Formula	Space group	Functional	Calculated density [g/cc]	Signed distance to the hull of all other phases (positive above) [meV per atom]	Cohesive energy of the solid [eV/atom]
LiTlMg₄Zn₂O₈	I4/mmm, No. 139	r2SCAN	5.90	89	4.38